Simulation summary

[r²SCAN+rVV10] C12H22B12Cl12N4 [No. 2]: average electron effective mass = 1.10 m_0
[mBEEF] CaOF [No. 12], biaxial ε∥ = +3.6%, (001) plane: average electron effective mass = 1.36 m_0
[r²SCAN+rVV10] C7H9CuIN [No. 15]: average electron effective mass = 2.60 m_0
[rev-vdW-DF2] Hf2LaNaO6 [No. 146]: average electron effective mass = 1.13 m_0